Calculated properties

Crystal & Symmetry & Method & Result & lab value \\
\hline
CaWN3 & C2/m, no. 12 & DFT-r2SCAN & energy above hull (E_hull) 103 meV per atom; cohesive energy Ec 5.68 eV per atom; crystallographic density Dx 6.10 g/cm3; energy of formation including the spin-orbit interaction -0.788 eV per atom & - \\
Cu2AsBr5 & P1 & r2SCAN+rVV10 & energy above hull (E_hull) 96 meV per atom; cohesive energy Ec 2.67 eV per atom; crystallographic density Dx 4.37 g/cm3 & - \\
Sr4GaON3 & Pbca & DFT-r2SCAN & energy above hull (E_hull) 65 meV per atom; cohesive energy Ec 4.25 eV per atom; crystallographic density Dx 4.98 g/cm3 & density 4.764 g/cm³ (orthorhombic, single crystal, 150 K, calculated from X-ray cell) \\
Tl2AgPu3O12 & C2/m, no. 12 & DFT-r2SCAN & energy above hull (E_hull) 111 meV per atom; cohesive energy Ec 4.74 eV per atom; crystallographic density Dx 7.95 g/cm3; energy of formation including the spin-orbit interaction -1.981 eV per atom & - \\
K2ZrAs2 & Ibam, no. 72 & r2SCAN+rVV10 & energy above hull (E_hull) 41 meV per atom; cohesive energy Ec 3.63 eV per atom; crystallographic density Dx 3.15 g/cm3 & - \\
C7H6CuN5 & P21, no. 4 & r2SCAN+rVV10 & energy above hull (E_hull) 249 meV per atom; cohesive energy Ec 4.98 eV per atom; crystallographic density Dx 1.93 g/cm3 & - \\
AgHgPO4 & Fdd2, no. 43 & DFT-r2SCAN & energy above hull (E_hull) 9 meV per atom; cohesive energy Ec 3.99 eV per atom; crystallographic density Dx 6.99 g/cm3; energy of formation including the spin-orbit interaction -1.405 eV per atom & - \\
Ti3O(PO4)3 & P21/m & r2SCAN+U & energy above hull (E_hull) 33 meV per atom; crystallographic density Dx 2.97 g/cm3 & - \\